DFT results

Within HSE06 with spin-orbit coupling where it matters, at 300 K, beta-O4SiSr2 is found to have a density of states effective mass for electrons mde with the HSE06 hybrid functional of 0.43 m0.